Simulation summary

DFT-PBE run on Al₂O₆SrZr [Imm2, orthorhombic] finished: volume of the conventional unit cell (Z = 2) = 213.3 Å³